DFT results

Cs3GdI6 [R-3m] by DFT (PBE) => unit cell volume (hexagonal axes, 30 atoms) 2232 Å³
monoclinic Al₆P₃As₂Sb [C2] by DFT (PBEsol) => cell volume (24 atoms) 541.7 Å³, volume per atom 22.57 Å³
monoclinic La₃Pd₂Ge₄ (lanthanum palladium germanide) [C2/m] by PET-MAD-S 1.6 (machine-learned potential) => unit cell volume 414.7 Å³, number of formula units Z 2
monoclinic Mg₂TeS [Cm] by PET-MAD-S 1.6 (machine-learned potential) => cell volume V (16 atoms) 443.8 Å³, volume per atom 27.74 Å³
tetragonal Ag₂SbAlS₄ [I4̄] by PET-OMat-S (machine-learned potential) => unit cell volume (16 atoms) 393.5 Å³, volume per atom 24.59 Å³
orthorhombic Ti₄N₅ (titanium nitride) [Cmcm] by DFT (PBEsol) => conventional cell volume 357.8 Å³, number of formula units Z 4
tetragonal Ce-Pt-In compound Ce₂Pt₂In [P4/mbm] by r2SCAN meta-GGA => cell volume (10 atoms) 235.8 Å³
monoclinic Ag(IO₃)₂ [P2₁/c] by r2SCAN+rVV10 => cell volume 314.3 Å³, number of formula units Z 2
rhombohedral LiScSnPbO₆ [R3] by SevenNet-l3i5 (machine-learned potential) => volume of the unit cell (hexagonal axes) 373.6 Å³, number of atoms in the cell 30
W4NiGaS8 [F-43m] by r2SCAN-L => cell volume (Z = 4) 975.8 Å³
trigonal Ni-Au-Ag-In compound Ni₆AuAg₃In₂ [P3m1] by PET-OMat-S (machine-learned potential) => unit cell volume 195.2 Å³, number of atoms in the cell 12
trigonal Ni₂MnO₆ (nickel manganese oxide) [P3̄1m] by r2SCAN+U+rVV10 => unit cell volume (Z = 1) 89.46 Å³